Simulation summary

| Crystal | Space group | Functional | Result |
|---|---|---|---|
| Ru4Rh7Pt | P-1, #2 | DFT (r2SCAN) | volume of the conventional unit cell (Z = 1) 165.2 Å³ |
| AgBiMo2O8 | I-4, #82 | DFT-PBEsol | volume of the conventional unit cell (Z = 2) 313.9 Å³ |
| Ga4PAsSb2 | P3m1, #156 | DFT-PBEsol | volume of the conventional unit cell 199.0 Å³; number of atoms in the cell 8 |
| RhSn2 | Fddd, #70 | DFT-PBEsol | volume of the conventional unit cell (48 atoms) 943.9 Å³; volume per atom 19.66 Å³ |
| V2CuAu | P4mm, #99 | DFT (r2SCAN) | volume of the conventional unit cell (4 atoms) 57.40 Å³ |
| monazite-type LaAsO4 | P21/c | hybrid DFT (HSE06) | volume of the conventional unit cell 333.8 Å³; number of atoms in the cell 24; volume per atom 13.91 Å³ |
| Mg4Pd3Cu | Fmmm, #69 | PET-MAD-S 1.6 (machine-learned potential) | volume of the conventional unit cell 497.5 Å³; number of atoms in the cell 32; volume per atom 15.55 Å³ |
| Ba2HfZrS6 | P21/c, #14 | PET-OMAD-S (machine-learned potential) | volume of the conventional unit cell 482.6 Å³; number of formula units Z 2 |
| NiAl2 | Immm, #71 | DFT-PBE | volume of the conventional unit cell (6 atoms) 81.08 Å³ |
| HfZrCN | P21/m, #11 | DFT-PBEsol | volume of the conventional unit cell (Z = 2) 96.33 Å³ |
| ZnSnO2 | P4mm, #99 | rev-vdW-DF2 | volume of the conventional unit cell 68.96 Å³; number of atoms in the cell 4 |
| Mg3Ir2CuIn3 | P-62m, #189 | PET-MAD-S 1.6 (machine-learned potential) | volume of the conventional unit cell (Z = 1) 160.7 Å³ |